{"formula": "Hf2MoRu", "sg": "P4/mmm", "xc": "r2SCAN", "orbital-resolved DOS at EF for Hf 5d (eV⁻¹ per Hf atom)": 0.46, "orbital-resolved DOS at EF for Mo 4d (eV⁻¹ per Mo atom)": 1.18, "orbital-resolved DOS at EF for Ru 4d (eV⁻¹ per Ru atom)": 0.37}
{"formula": "Ca6MoO8", "sg": "I4/mmm", "xc": "HSE06", "magnitude of the largest Mo magnetic moment within atomic spheres [μ_B]": 1.10}
{"formula": "YMgZn", "sg": "P-62m", "xc": "r2SCAN", "ħω_ph at 50% of cumulative ρ(77 K) [meV]": 11}
{"formula": "Cu2CoGe", "sg": "Pmmn", "xc": "r2SCAN", "shear modulus G [GPa]": 52, "elastic modulus [GPa]": 140}
{"formula": "C9H11MnN9O2", "sg": "C2/c", "xc": "r2SCAN+rVV10", "average partial charge on manganese by Bader partitioning [e]": 1.52, "average partial charge on carbon by Bader partitioning [e]": 0.26, "average partial charge on oxygen by Bader partitioning [e]": -0.76, "average partial charge on nitrogen by Bader partitioning [e]": -0.48, "average partial charge on hydrogen by Bader partitioning [e]": 0.17}
{"formula": "MnFeNi4Ga2", "sg": "P4/mmm", "xc": "PBEsol", "cell parameter a [Å]": 3.682, "c-axis lattice parameter [Å]": 6.753, "ρ [g/cm^3]": 8.795, "average distance from each atom to its closest neighbor [Å]": 2.496, "average nearest-neighbor distance around Ga (CN = 12) [Å]": 2.533}
{"formula": "tetragonal tin monoxide", "case": "diffusion of interstitial copper, 1+ charge state", "xc": "r2SCAN", "migration energy for two-dimensional diffusion in the (0 0 1) plane [eV]": 0.66, "3D migration energy Em (upper bound) [eV]": 1.67}
{"formula": "Mg30CoMnO32", "sg": "P4/mmm", "xc": "r2SCAN+U", "Mg–O nearest-neighbor distance [Å]": 2.05, "Co–O nearest-neighbor distance [Å]": 2.07, "Mn–O nearest-neighbor distance [Å]": 2.14}
{"formula": "Sc3Ag4Al4", "sg": "Immm", "case": "(001) surface", "xc": "r2SCAN", "work function [eV]": 3.53}
{"formula": "Mg2SnCl6", "sg": "P-31m", "xc": "r2SCAN with spin–orbit coupling", "valence-band spin splitting Δv [meV]": 0.00, "VB spin-splitting coefficient α [eV Å]": 0.00, "conduction-electron spin splitting [meV]": 0.00, "conduction-band spin-splitting coefficient α [eV Å]": 0.00}
{"formula": "Ge8Te80Se12 glass", "xc": "r2SCAN+rVV10", "remark": "a learned potential made the glass", "mass density [g/cm^3]": 5.482, "Young's modulus E [GPa]": 19.369, "mean coordination number": 2.323, "average bond length d_avg [Å]": 2.729, "formation energy [eV/atom]": 0.069}
{"formula": "MgPb2SnTe3S", "sg": "Pm", "xc": "r2SCAN+rVV10", "volume per atom [Å3/atom]": 30.5}